Calculations on La2MoSiO8 in P2_1/c (at 600 K) with DFT (r2SCAN) yield an a-axis lattice thermal conductivity of a single 100 nm grain of 1.1 W m-1 K-1, a lattice thermal conductivity along the b axis within a single 100 nm grain of 1.1 W m-1 K-1 and a c-axis lattice thermal conductivity of a single 100 nm grain of 1.3 W m-1 K-1.
Calculations on ZnBeTe2 in I-42d (at 300 K) with r2SCAN+rVV10 yield an a-axis lattice thermal conductivity of a single 100 nm grain of 6.7 W m-1 K-1, a lattice thermal conductivity along the b axis within a single 100 nm grain of 6.7 W m-1 K-1 and a c-axis lattice thermal conductivity of a single 100 nm grain of 5.6 W m-1 K-1.
Calculations on La2O(CN2)2 in C2/c (at 300 K) with DFT (r2SCAN) yield an a-axis lattice thermal conductivity of a single 100 nm grain of 2.4 W m-1 K-1, a lattice thermal conductivity along the b axis within a single 100 nm grain of 2.5 W m-1 K-1 and a c-axis lattice thermal conductivity of a single 100 nm grain of 2.6 W m-1 K-1.
With r2SCAN+U, we obtain for Ba2NiTe4O10Cl2 in P-1 (at 600 K) an a-axis lattice thermal conductivity of a single 100 nm grain of 1.0 W m-1 K-1, a lattice thermal conductivity along the b axis within a single 100 nm grain of 0.79 W m-1 K-1 and a c-axis lattice thermal conductivity of a single 100 nm grain of 1.2 W m-1 K-1.